compound  space group  case  method  Seebeck coefficient calculated with AMSET at 600 K and a hole concentration of 10¹⁹ cm⁻³ [μV/K]  peak thermoelectric power factor (PF) for holes calculated with AMSET at 600 K [μW/(cm K²)]  maximum p-type power factor along the best axis at 600 K from AMSET [μW/(cm K²)]  AMSET peak σS² along the most favorable axis divided by σS² along the least favorable axis at equal p-type doping and 600 K  figure of merit zT at 600 K and optimal hole doping, using an assumed value of κ_l
Hg2GeTe4  I-4  temperature: 600, bands: hse06, carriers: holes, doping: 19  AMSET without the carriers' screening of phonons (r2SCAN's bands fitted to HSE06's, with spin-orbit coupling)  318  12.8  13.2  1.1  0.48
Ba8Au4AsP3  Pm-3m  temperature: 600, bands: hse06, carriers: holes, doping: 19  AMSET without the carriers' screening of phonons (r2SCAN's bands fitted to HSE06's, with spin-orbit coupling)  439  81.5  81.5  1.0  1.24